Sc2NbVO8 (I-4m2, tetragonal) by r2SCAN → cell volume V (Z = 2) 297.8 Å³
CdZr3S (Cmcm, orthorhombic) by HSE06 → cell volume V 416.8 Å³, number of atoms in the cell 20
pre-perovskite PbTiO3 (I4/m, tetragonal) by PET-MAD-S 1.6 (machine-learned potential) → cell volume V (Z = 8) 586.7 Å³
TaAl5 (P6322, hexagonal) by r2SCAN → cell volume V (12 atoms) 191.3 Å³
TiS (I41md, tetragonal) by r2SCAN → cell volume V (Z = 4) 118.7 Å³
YAgGa5 (P4/mmm) by r2SCAN → cell volume V (7 atoms) 135.5 Å³
BiSbTe3 (C2/m) by PBE+D3(BJ) → cell volume V (20 atoms) 651.1 Å³
ZnAlSbTe (R3m) by HSEsol → cell volume V (hexagonal axes, 12 atoms) 340.3 Å³
Ti3Pt2Ga3 (P-62m, hexagonal) by r2SCAN → cell volume V 128.1 Å³, number of formula units Z 1, volume per atom 16.01 Å³
BaMg4Au4 (P42/nmc, tetragonal) by r2SCAN → cell volume V (18 atoms) 416.5 Å³
Ba2PCl (R-3m, rhombohedral) by PET-OMAD-S (machine-learned potential) → cell volume V (hexagonal axes, Z = 3) 410.3 Å³
SiO2 (Ibam, orthorhombic) by rigid-ion Morse (force field) → cell volume V 434.7 Å³, number of formula units Z 12, volume per atom 12.07 Å³
Ir3B2 (Fdd2, orthorhombic) by r2SCAN → cell volume V 475.2 Å³, number of formula units Z 8, volume per atom 11.88 Å³
MnCr2Co3 (C2/m) by r2SCAN+rVV10 → cell volume V (12 atoms) 123.9 Å³, volume per atom 10.32 Å³
Ag5Cu4 (P-3m1, trigonal) by PBEsol → cell volume V 130.2 Å³, number of formula units Z 1
Mg3ZnO4 (P4/mmm, tetragonal) by r2SCAN+D4 → cell volume V 74.68 Å³, number of formula units Z 1, volume per atom 9.335 Å³
BaMg2Bi2 (P-3m1, trigonal) by r2SCAN+rVV10 → cell volume V 169.0 Å³, number of formula units Z 1
Zn7Be7Se10S4 (Fdd2, orthorhombic) by r2SCAN → cell volume V (224 atoms) 4229 Å³
wurtzite MgTe (P63mc, hexagonal) by r2SCAN+rVV10 → cell volume V (Z = 2) 133.7 Å³, volume per atom 33.42 Å³
CaAu2Ga3 (C2/m, monoclinic) by r2SCAN → cell volume V (Z = 4) 468.7 Å³
HgZn2Te3 (P3m1) by LDA → cell volume V (6 atoms) 176.7 Å³
Tl2RbAsF6 (Fm-3m, cubic) by LDA → cell volume V 737.0 Å³, number of atoms in the cell 40, volume per atom 18.43 Å³
CaSnO3 (Cmcm, orthorhombic) by r2SCAN+rVV10 → cell volume V (20 atoms) 241.4 Å³, volume per atom 12.07 Å³
CrMoN2 (P-3m1) by TPSS → cell volume V (Z = 1) 36.48 Å³
LuScTeO6 (P312, trigonal) by r2SCAN+rVV10 → cell volume V (9 atoms) 111.8 Å³
Cu2PtRuO5 (P2/m) by r2SCAN → cell volume V (Z = 2) 203.0 Å³
La2ZnO4 (I4/mmm) by r2SCAN → cell volume V (14 atoms) 205.0 Å³
Ti8ON7 (Fm-3m, cubic) by r2SCAN+rVV10 → cell volume V (Z = 4) 606.7 Å³
InGaAlAs3 (Pm) by PBEsol → cell volume V (Z = 2) 293.9 Å³
GeS2 (Ibam, orthorhombic) by rev-vdW-DF2 → cell volume V 310.4 Å³, number of atoms in the cell 12
CsTa14Nb4W16S4 (P4/mmm, tetragonal) by r2SCAN → cell volume V 703.6 Å³, number of atoms in the cell 39, volume per atom 18.04 Å³
cubic perovskite CaTiO3 by rigid-ion Morse (force field) → cell volume V 56.97 Å³, number of formula units Z 1